Computed values

compound	space group	system	theory	remark	result	expt.
IrNiBaO6	P312, No. 149	-	r2SCAN+U shifted to the HSE06 gap	-	ordinary-ray index of refraction at a wavelength of 589 nm 2.72; c-axis refractive index at 589 nm 2.64	-
CrPdAs	P-62m	-	PBEsol+DMFT	-	largest lasting magnetic moment of any d shell in the paramagnetic regime 3.057 μ_B; maximum instantaneous local moment of a d shell 3.398 μ_B	-
Re2MnBa4O12	R-3m, No. 166	neutral oxygen vacancy (V_O), O-rich	DFT-r2SCAN	-	defect formation enthalpy ΔHf 3.9 eV	-
HfNbP3O12	R3c, No. 161	hole transport	r2SCAN + spin-orbit coupling	The holes are so heavy that they may hop rather than move in bands, which the calculation assumes	Seebeck coefficient S at room temperature and doping concentration 1e+18 cm⁻³ 754 μV/K; Seebeck coefficient S at room temperature and doping concentration 1e+19 cm⁻³ 556 μV/K; Seebeck coefficient S at room temperature and doping concentration 1e+20 cm⁻³ 357 μV/K; Seebeck coefficient S at room temperature and doping concentration 1e+21 cm⁻³ 159 μV/K	-
Np3KO9	Pm, No. 6	-	DFT-r2SCAN	-	distance to the convex hull 56 meV per atom; cohesive energy per atom 6.01 eV/atom; crystallographic density Dx 6.42 g/cc; SOC-corrected formation energy -3.027 eV/atom	-
Ga3ZnNi4	P4/mmm, No. 123	-	DFT-r2SCAN	-	C_abs/V of a small sphere in water (400–700 nm) 25 μm²/μm³; C_abs/V of a small sphere in water (700–1350 nm) 8.2 μm²/μm³	-
Hf4CaSr3O12	Pm, No. 6	lithium incorporated on the calcium sublattice (Li_Ca)	DD-RSH-CAM	-	donor level (+/0) above Ev 1.64 eV; donor ionization energy (+/0) 5.66 eV; acceptor ionization energy (0/-) 1.91 eV; acceptor level (0/-) below Ec 5.39 eV	-
Co3FeZr2	R-3m, No. 166	-	DFT-r2SCAN	-	position of the reflectivity dip 410 nm; reflectance at the dip 57 %	-
ZnCu2SiSeS3	Cm, No. 8	electron carriers	HSE06 + spin-orbit coupling	-	Seebeck coefficient S at T = 600 K and doping concentration 1e+18 cm⁻³ -397 μV/K; Seebeck coefficient S at T = 600 K and doping concentration 1e+19 cm⁻³ -209 μV/K; Seebeck coefficient S at T = 600 K and doping concentration 1e+20 cm⁻³ -94 μV/K	-
Bi4InCa	Cmcm, No. 63	-	r2SCAN+rVV10	-	N(EF) 0.56 per eV per atom	-
SrCrCuAs2	I-4m2	-	DFT-r2SCAN	-	L* 63; CIE a* 0.00; b* (CIELAB color) -4; C* 4	-
YAg contact to 4H-SiC(000-1)	-	-	r2SCAN with HSE06 band edges	this method failed its lab check	Ec − EF at the interface 1.63 eV; EF − Ev at the interface 1.51 eV	-
perovskite CuRbF3	I4/mcm, No. 140	at 300 K	DFT-r2SCAN	-	lattice thermal conductivity along the a axis 1.8 W/m-K; κL along b 1.8 W/m-K; κL along c 3.5 W/m-K	-
C3H3CsN2O3S	P21/c, No. 14	-	r2SCAN+rVV10 shifted to the HSE06 gap	-	n (λ = 589 nm, E nearly ⊥ ab) 1.65; real part of the refractive index for E ∥ b at 589 nm 1.67; refractive index at 589 nm in a direction 10° from the a axis 1.75	-
Y15MnO32	Cm, No. 8	-	DFT-r2SCAN	-	compression modulus 150 GPa	-
LaY2MgN	P4/mmm	-	DFT-r2SCAN	-	electric field gradient (EFG) Vzz at lanthanum nuclei -22.3 ×10²¹ V/m²; La quadrupolar asymmetry parameter ηQ 0.00; La NQCC (absolute value) 111 MHz; frequency of the uppermost La NQR line 23.8 MHz; electric field gradient (EFG) Vzz at yttrium nuclei -15.7 ×10²¹ V/m²; Y quadrupolar asymmetry parameter ηQ 0.23	-
Ir2V5Ti	P-4m2, No. 115	-	DFT-r2SCAN	-	R at λ = 450 nm 62 %; R at λ = 550 nm 64 %; R at λ = 633 nm 68 %; R at λ = 650 nm 68 %	-
Rh2UGe2	I4/mmm, No. 139	-	DFT-PBEsol	-	theoretical Eg 0.0 eV	Rh2UGe2 (phase not stated): band gap = 0 eV (a metal, no gap)
Sn2Mo2LaC	P4/mmm, No. 123	-	PET-OMAD-S (machine-learned potential)	-	lowest zone-center optical phonon frequency (negative if imaginary) -64.09 1/cm	-
AlBiO3	Pcca, No. 54	-	DFT-r2SCAN	-	distance to the convex hull 46 meV per atom; cohesive energy per atom 5.15 eV/atom; crystallographic density Dx 7.07 g/cc; SOC-corrected formation energy -2.178 eV/atom	AlBiO3 (perovskite, R3c): density = 8.201 g/cm³ (from unit-cell volume)
InIrLi2	F-43m, No. 216	-	DFT-r2SCAN	-	Re εr at 633 nm wavelength -12; ε2 at 633 nm 14	-
Cr3Sr8N8	C2/m, No. 12	-	DFT-HSE06	-	theoretical Eg 0.5 eV	-
Zn11LaGe	C2/m, No. 12	-	DFT-r2SCAN	-	imaginary dielectric function ε2 (interband only) at 0.5 eV 82; imaginary dielectric function ε2 (interband only) at 0.75 eV 61; imaginary dielectric function ε2 (interband only) at 1 eV 57; imaginary dielectric function ε2 (interband only) at 1.25 eV 55; imaginary dielectric function ε2 (interband only) at 1.5 eV 49; imaginary dielectric function ε2 (interband only) at 2 eV 37	-
Sn4Sr4O11	P1, No. 1	-	r2SCAN + spin-orbit coupling	-	S (undoped, τ ∝ 1/DOS, 900 K) 285 μV/K	-
Zn3Ir2Sr	P6/mmm, No. 191	-	DFT-r2SCAN	-	enthalpy of formation -0.4 eV/atom	-
VIn2Cl5	Imm2, No. 44	-	DFT-HSE06	-	max abs(m) in V atomic spheres 1.66 μ_B	-
VSbSe3	Pnma, No. 62	121Sb Mössbauer parameters	r2SCAN+rVV10	-	Sb IS vs. InSb -5.19 mm/s; e²qQ for Sb 9.72 mm/s; electric field gradient (EFG) Vzz at antimony nuclei -22.2 ×10²¹ V/m²; Sb quadrupolar asymmetry parameter ηQ 0.25	-
BaLu2O4	Pnma	holes	r2SCAN + spin-orbit coupling	-	Seebeck coefficient S at T = 900 K and doping concentration 1e+18 cm⁻³ 809 μV/K; Seebeck coefficient S at T = 900 K and doping concentration 1e+19 cm⁻³ 611 μV/K; Seebeck coefficient S at T = 900 K and doping concentration 1e+20 cm⁻³ 413 μV/K; Seebeck coefficient S at T = 900 K and doping concentration 1e+21 cm⁻³ 219 μV/K	-
In3Co	P42/mnm, No. 136	-	DFT-r2SCAN	-	resistivity–mean free path product along the worst axis 44.7 ×10⁻¹⁶ Ω m²	-
SnAgLa3S7	P63, No. 173	hydrogen interstitial (H_i)	the study of a defect in HSE06 (on r2SCAN's structures)	-	defect acceptor ionization energy EA − EV calculated with HSE06 1.80 eV; deepest defect transition level measured from the nearer of the VBM and CBM (HSE06) 1.17 eV; HSE06 donor ionisation energy of interstitial hydrogen (level below EC) 1.17 eV	-
gallium antimonide (110) (F-43m)/indium phosphide (110) (F-43m) interface	-	-	DFT-HSE06	this method missed its lab check	band offset CBM(GaSb) − CBM(InP) 0.34 eV	-
Li2MnN2	P-3m1	-	DFT-r2SCAN	-	m*_DOS (electrons) 3.4 m0; effective density of states at the conduction band edge at room temperature 1.6e+20 cm^-3; ΔE to next CB (same spin) 0.06 eV; effective mass (holes) 1.3 m0; mdh* 2.6 m0; Nv at room temperature 1e+20 cm^-3	-